* GaLa<sub>2</sub>Si<sub>3</sub> [Imm2]: DFT (r2SCAN) perceptual lightness L* 76, color coordinate a* 1, CIELAB b* (+ yellow, − blue) 4, CIELAB chroma 4